Calculated properties

r2SCAN+SOC run on ordered MgGeAs₁.₅P₀.₅ (space group C2, no. 5) finished: undoped electrical conductivity over relaxation time at 900 K = 0.0010 ×10¹⁸ per Ω m s
r2SCAN+SOC run on BaSr2Sb2 (space group P-3m1) (remark: The undoped crystal's own electrons and holes change the coefficient by 10 μV/K or more up to 10¹⁸ per cm³ at 900 K, and the second set's often at heavier doping and lower temperature too. Those values hang on the gap, and on giving electrons and holes the same relaxation time. r2SCAN usually makes a gap too narrow. HSE06 gives these bands a gap of 1.58 eV) finished: undoped electrical conductivity over relaxation time at 900 K = 0.0022 ×10¹⁸ per Ω m s
HSE06+SOC run on ordered ZnTe₀.₅S₀.₅ (space group P4̄m2, no. 115) finished: undoped electrical conductivity over relaxation time along the a axis at 900 K = 9.7e-05 ×10¹⁸ per Ω m s, intrinsic σ/τ along c at 900 K = 9e-05 ×10¹⁸ per Ω m s
r2SCAN+SOC run on BaTeS₂ (space group Imm2, no. 44) (remark: The undoped crystal's own electrons and holes change the coefficient by 10 μV/K or more up to 10¹⁸ per cm³ at 900 K, and the second set's often at heavier doping and lower temperature too. Those values hang on the gap, and on giving electrons and holes the same relaxation time. r2SCAN usually makes a gap too narrow. HSE06 gives these bands a gap of 1.64 eV) finished: undoped electrical conductivity over relaxation time at 600 K = 0.00015 ×10¹⁸ per Ω m s, undoped electrical conductivity over relaxation time at 900 K = 0.0090 ×10¹⁸ per Ω m s
r2SCAN+SOC run on Pb(SeO₃)₂ (space group P2₁/c, no. 14) finished: undoped electrical conductivity over relaxation time along the best-conducting direction at 900 K = 0.00012 ×10¹⁸ per Ω m s, second-largest principal value of intrinsic σ/τ at 900 K = 9.1e-05 ×10¹⁸ per Ω m s
r2SCAN+SOC run on RbTlO2 (space group R-3m) (remark: The undoped crystal's own electrons and holes change the coefficient by 10 μV/K or more up to 10¹⁸ per cm³ at 900 K, and the second set's often at heavier doping and lower temperature too. Those values hang on the gap, and on giving electrons and holes the same relaxation time. r2SCAN usually makes a gap too narrow. HSE06 gives these bands a gap of 2.02 eV) finished: undoped electrical conductivity over relaxation time along the a axis at 900 K = 0.0080 ×10¹⁸ per Ω m s, intrinsic σ/τ along c at 900 K = 0.0060 ×10¹⁸ per Ω m s
r2SCAN+SOC run on La₂Ag₂O₂TeSe (space group P4mm, no. 99) finished: undoped electrical conductivity over relaxation time along the a axis at 900 K = 0.00052 ×10¹⁸ per Ω m s, intrinsic σ/τ along c at 900 K = 0.00031 ×10¹⁸ per Ω m s
HSE06+SOC run on BiScSe₃ (space group R3m, no. 160) finished: undoped electrical conductivity over relaxation time at 300 K = 4.5e-06 ×10¹⁸ per Ω m s, undoped electrical conductivity over relaxation time at 600 K = 0.0056 ×10¹⁸ per Ω m s, undoped electrical conductivity over relaxation time at 900 K = 0.079 ×10¹⁸ per Ω m s
HSE06 hybrid DFT run on Er₂MgGe₂ (space group P4/mbm, no. 127) finished: undoped electrical conductivity over relaxation time at 300 K = 180 ×10¹⁸ per Ω m s, undoped electrical conductivity over relaxation time at 600 K = 180 ×10¹⁸ per Ω m s, undoped electrical conductivity over relaxation time at 900 K = 180 ×10¹⁸ per Ω m s
HSE06+SOC run on MgGeSb2 (space group I-42d) finished: undoped electrical conductivity over relaxation time at 600 K = 0.00077 ×10¹⁸ per Ω m s, undoped electrical conductivity over relaxation time at 900 K = 0.030 ×10¹⁸ per Ω m s
r2SCAN+SOC run on hexagonal zirconium monoxide (remark: The undoped crystal's own electrons and holes change the coefficient by 10 μV/K or more up to 10²⁰ per cm³ at 300 K, up to 10²¹ at 600 K and up to 10²¹ at 900 K, and the second set's often at heavier doping and lower temperature too. Those values hang on the overlap, and on giving electrons and holes the same relaxation time. r2SCAN can close a real gap. HSE06 gives these bands no gap) finished: undoped electrical conductivity over relaxation time at 300 K = 13 ×10¹⁸ per Ω m s, undoped electrical conductivity over relaxation time at 600 K = 15 ×10¹⁸ per Ω m s, undoped electrical conductivity over relaxation time at 900 K = 17 ×10¹⁸ per Ω m s
HSE06+SOC run on MgSnAsP (space group I2₁2₁2₁, no. 24) finished: undoped electrical conductivity over relaxation time at 900 K = 0.00011 ×10¹⁸ per Ω m s
HSE06+SOC run on Hf2Ni2AlSb (space group I-42d) finished: undoped electrical conductivity over relaxation time along the a axis at 300 K = 2.9e-05 ×10¹⁸ per Ω m s, undoped electrical conductivity over relaxation time along the a axis at 600 K = 0.034 ×10¹⁸ per Ω m s, undoped electrical conductivity over relaxation time along the a axis at 900 K = 0.48 ×10¹⁸ per Ω m s, intrinsic σ/τ along c at 300 K = 1.6e-05 ×10¹⁸ per Ω m s, intrinsic σ/τ along c at 600 K = 0.025 ×10¹⁸ per Ω m s, intrinsic σ/τ along c at 900 K = 0.38 ×10¹⁸ per Ω m s
r2SCAN+SOC run on Sb₂Se₂S (space group R3m, no. 160) (remark: The undoped crystal's own electrons and holes change the coefficient by 10 μV/K or more up to 10¹⁸ per cm³ at 600 K and up to 10¹⁹ at 900 K, and the second set's often at heavier doping and lower temperature too. Those values hang on the gap, and on giving electrons and holes the same relaxation time. r2SCAN usually makes a gap too narrow. HSE06 gives these bands a gap of 0.55 eV) finished: undoped electrical conductivity over relaxation time at 300 K = 0.00050 ×10¹⁸ per Ω m s, undoped electrical conductivity over relaxation time at 600 K = 0.093 ×10¹⁸ per Ω m s, undoped electrical conductivity over relaxation time at 900 K = 0.72 ×10¹⁸ per Ω m s
HSE06+SOC run on CaIr₂P₂ (space group P3₂21, no. 154) finished: undoped electrical conductivity over relaxation time at 300 K = 6.2e-05 ×10¹⁸ per Ω m s, undoped electrical conductivity over relaxation time at 600 K = 0.049 ×10¹⁸ per Ω m s, undoped electrical conductivity over relaxation time at 900 K = 0.54 ×10¹⁸ per Ω m s
HSE06+SOC run on Cd2GeP4 (space group Pnma) finished: undoped electrical conductivity over relaxation time at 600 K = 3.7e-05 ×10¹⁸ per Ω m s, undoped electrical conductivity over relaxation time at 900 K = 0.0042 ×10¹⁸ per Ω m s
r2SCAN+SOC run on Sr2Sb (space group I4/mmm) (remark: The undoped crystal's own electrons and holes change the coefficient by 10 μV/K or more up to 10²⁰ per cm³ at 300 K, up to 10²¹ at 600 K and up to 10²¹ at 900 K, and the second set's often at heavier doping and lower temperature too. Those values, of which some even have their sign reversed, hang on the overlap, and on giving electrons and holes the same relaxation time. r2SCAN can close a real gap) finished: undoped electrical conductivity over relaxation time at 300 K = 23 ×10¹⁸ per Ω m s, undoped electrical conductivity over relaxation time at 600 K = 29 ×10¹⁸ per Ω m s, undoped electrical conductivity over relaxation time at 900 K = 32 ×10¹⁸ per Ω m s
r2SCAN+SOC run on praseodymium pentaphosphide (space group P2₁/m, no. 11) (remark: The undoped crystal's own electrons and holes change the coefficient by 10 μV/K or more up to 10¹⁸ per cm³ at 300 K, up to 10²⁰ at 600 K and up to 10²⁰ at 900 K, and the second set's often at heavier doping and lower temperature too. Those values, of which some even have their sign reversed, hang on the gap, and on giving electrons and holes the same relaxation time. r2SCAN usually makes a gap too narrow. In the DFT code and without spin-orbit coupling, HSE06 gives these bands a gap of 0.53 eV) finished: undoped electrical conductivity over relaxation time at 300 K = 0.086 ×10¹⁸ per Ω m s, undoped electrical conductivity over relaxation time at 600 K = 0.91 ×10¹⁸ per Ω m s, undoped electrical conductivity over relaxation time at 900 K = 2.6 ×10¹⁸ per Ω m s
r2SCAN+SOC run on ordered CuBSe₀.₅S₁.₅ (space group C2, no. 5) finished: undoped electrical conductivity over relaxation time at 900 K = 9.1e-05 ×10¹⁸ per Ω m s
r2SCAN+SOC run on Ca₂MgBiSb (space group Cmc2₁, no. 36) (remark: The undoped crystal's own electrons and holes change the coefficient by 10 μV/K or more up to 10¹⁹ per cm³ at 600 K and up to 10¹⁹ at 900 K, and the second set's often at heavier doping and lower temperature too. Those values hang on the gap, and on giving electrons and holes the same relaxation time. r2SCAN usually makes a gap too narrow. HSE06 gives these bands a gap of 0.35 eV) finished: undoped electrical conductivity over relaxation time at 300 K = 0.0085 ×10¹⁸ per Ω m s, undoped electrical conductivity over relaxation time at 600 K = 0.24 ×10¹⁸ per Ω m s, undoped electrical conductivity over relaxation time at 900 K = 0.95 ×10¹⁸ per Ω m s
HSE06+SOC run on As₂Se₂S (space group C2/m, no. 12) finished: undoped electrical conductivity over relaxation time along the best-conducting direction at 600 K = 0.00055 ×10¹⁸ per Ω m s, undoped electrical conductivity over relaxation time along the best-conducting direction at 900 K = 0.034 ×10¹⁸ per Ω m s, second-largest principal value of intrinsic σ/τ at 600 K = 0.00029 ×10¹⁸ per Ω m s, second-largest principal value of intrinsic σ/τ at 900 K = 0.015 ×10¹⁸ per Ω m s, undoped conductivity-to-relaxation-time ratio in the third most conductive principal direction at 600 K = 3.8e-05 ×10¹⁸ per Ω m s, undoped conductivity-to-relaxation-time ratio in the third most conductive principal direction at 900 K = 0.0026 ×10¹⁸ per Ω m s
r2SCAN+SOC run on TaNiP (space group Pnma, no. 62) (remark: The undoped crystal's own electrons and holes change the coefficient by 10 μV/K or more up to 10²¹ per cm³ at 300 K, up to 10²¹ at 600 K and up to 10²¹ at 900 K, and the second set's often at heavier doping and lower temperature too. Those values hang on the overlap, and on giving electrons and holes the same relaxation time. r2SCAN can close a real gap. HSE06 gives these bands no gap) finished: undoped electrical conductivity over relaxation time at 300 K = 59 ×10¹⁸ per Ω m s, undoped electrical conductivity over relaxation time at 600 K = 75 ×10¹⁸ per Ω m s, undoped electrical conductivity over relaxation time at 900 K = 94 ×10¹⁸ per Ω m s
HSE06+SOC run on BaNi2P4 (space group Immm) finished: undoped electrical conductivity over relaxation time at 300 K = 250 ×10¹⁸ per Ω m s, undoped electrical conductivity over relaxation time at 600 K = 250 ×10¹⁸ per Ω m s, undoped electrical conductivity over relaxation time at 900 K = 250 ×10¹⁸ per Ω m s
r2SCAN+SOC run on Sn₂Te₅ (space group C2/m, no. 12) (remark: The undoped crystal's own electrons and holes change the coefficient by 10 μV/K or more up to 10¹⁸ per cm³ at 300 K, up to 10¹⁹ at 600 K and up to 10¹⁹ at 900 K, and the second set's often at heavier doping and lower temperature too. Those values hang on the gap, and on giving electrons and holes the same relaxation time. r2SCAN usually makes a gap too narrow. HSE06 gives these bands a gap of 0.32 eV) finished: undoped electrical conductivity over relaxation time at 300 K = 0.084 ×10¹⁸ per Ω m s, undoped electrical conductivity over relaxation time at 600 K = 0.74 ×10¹⁸ per Ω m s, undoped electrical conductivity over relaxation time at 900 K = 2.2 ×10¹⁸ per Ω m s